Calculated properties

Compound & Space group & Case & Theory & Remark & Calculated energy band gap [eV] \\
\hline
ZrSeH$_2$ & R3m, No. 160 & on the lattice of ZrSH2 & PBEsol & doubtful: the gap is so narrow that the bands may be crossed or inverted & 0.10 \\